Within DFT (LDA), YZnSn2 (P4/nmm, #129) is found to have a lowest optical phonon at the zone centre (negative if imaginary) of 52.21 cm⁻¹.
Nb (Fddd) (+1.5% biaxial strain in the (010) plane) was studied in PET-OMAD-S (machine-learned potential), where its lowest optical phonon at the zone centre (negative if imaginary) equals 43.23 cm⁻¹.
CrB-type NiB (-1.5% uniaxial strain along [010]) was studied in DFT-PBEsol, where its lowest optical phonon at the zone centre (negative if imaginary) equals 212.8 cm⁻¹.
Within DFT-HSE06, ZrRuN (P4/nmm, #129) is found to have a lowest optical phonon at the zone centre (negative if imaginary) of 137.9 cm⁻¹.